r²SCAN predicts that Zr2Ti2C3 (space group C2/m) has a product λ⟨ω²⟩ of EPC constant and mean square phonon frequency in r2SCAN, with any SOC correction of 650 meV² and a logarithmic average phonon frequency ω_log in r2SCAN, including any spin-orbit correction of 39.0 meV. Eliashberg theory (on r²SCAN's linear response, with PBEsol's spin-orbit correction) gives Hf3AlC (hafnium aluminum carbide) (space group Cmcm) a product λ⟨ω²⟩ of EPC constant and mean square phonon frequency in r2SCAN, with any SOC correction of 309 meV² and an electron-phonon-coupling-weighted log-average phonon energy of 18.1 meV.